C4H14CaN2O7 in P-1
functional: r²SCAN+rVV10
C44: 8.1 GPa
C55: 8.8 GPa
C66: 4.3 GPa
C14: 1.6 GPa
C15: 2.2 GPa
C16: 0.9 GPa

orthorhombic Sc2Mn3Fe in Cmcm, orthorhombic
functional: r2SCAN
C44: 56.3 GPa
C55: 56.5 GPa
C66: 61.1 GPa